Computed values

Formula, Space group, Method, Result
monoclinic BaIn3Bi2, "C2/m, #12", DFT (PBEsol), unit cell volume (24 atoms) 751.9 Å³; volume per atom 31.33 Å³
tetragonal BaSrW2O8, "I-4, #82", PET-MAD-S 1.6 (machine-learned potential), unit-cell volume 376.9 Å³; number of atoms in the cell 24
cubic carbon dioxide (CO2), "Fd-3m, #227", SevenNet-l3i5 (machine-learned potential), conventional cell volume (24 atoms) 265.7 Å³
Zr4Fe2Pt2Bi3Sb, C2, r2SCAN+rVV10, cell volume (24 atoms) 500.4 Å³
cubic magnesium nitride (Mg3N2), "Ia-3, #206", DFT (r2SCAN), unit cell volume (Z = 16) 980.0 Å³
monoclinic Bi2Ge2O7, "C2/m, #12", WC, unit cell volume 327.2 Å³; number of atoms in the cell 22
monoclinic Au2RuO6, "P21/m, #11", DFT (r2SCAN), unit cell volume 294.3 Å³; number of atoms in the cell 18
orthorhombic Cu2NiO3, "Cmmm, #65", r2SCAN+U, conventional cell volume 151.7 Å³; number of formula units Z 2; volume per atom 12.64 Å³
hexagonal SrNi2Cu3, "P6/mmm, #191", PET-OMat-S (machine-learned potential), volume of the conventional unit cell (Z = 1) 91.41 Å³
orthorhombic Be2ZnF6, "C222, #21", DFT (PBEsol), volume of the conventional unit cell (Z = 2) 270.8 Å³
GaBAsSb, Pmm2, DFT-LDA, unit cell volume 78.95 Å³; number of formula units Z 1; volume per atom 19.74 Å³
triclinic KTlS4, "P1, #1", r2SCAN+rVV10, unit cell volume 154.4 Å³; number of atoms in the cell 6
monoclinic ordered Ga0.75In0.25P, "Cm, #8", PET-OMAD-S (machine-learned potential), unit cell volume (16 atoms) 342.5 Å³; volume per atom 21.40 Å³
tetragonal CdHgSe2, "P-4m2, #115", Stillinger-Weber (force field), conventional cell volume 111.7 Å³; number of formula units Z 1
tetragonal BeP2O4F4, "P41212, #92", r2SCAN+rVV10, unit cell volume (44 atoms) 557.5 Å³
diamond-cubic Ge, Fd-3m, DFT (r2SCAN), cell volume V 182.9 Å³; number of atoms in the cell 8; volume per atom 22.86 Å³